Calculated properties

Q: What does r2SCAN give for Y4RuCu2In (R-3m)?
A: The unscreened Drude plasma energy is 3.77 eV, the minimum unscreened plasma energy over polarizations is 3.11 eV, the lowest-energy plasmon is 12.29 eV, the fraction of incident sunlight absorbed by an opaque specimen is 44 %, the visible light transmittance of a 10 nm film is 32 % and the spectral width of the indefinite-permittivity range is 0.00 eV.

Q: What does r2SCAN give for Ta4N5 (I4/m)?
A: The compression modulus is 313 GPa.

Q: What does r2SCAN give for monoclinic barium carbonate?
A: The electron effective mass m_n* (density of states) is 1.8 mₑ, the CB effective density of states at room temperature is 6.3e+19 cm^-3, the spacing of the two lowest CBs is 0.57 eV, the m_h* is 3.0 mₑ, the m*_DOS,h is 3.6 mₑ and the hole effective density of states (Nv) at room temperature is 1.7e+20 cm^-3.

Task: estimate the r2SCAN+rVV10 result for AsTeAt (P3m1).
Answer: average volume per atom 33 Å3/atom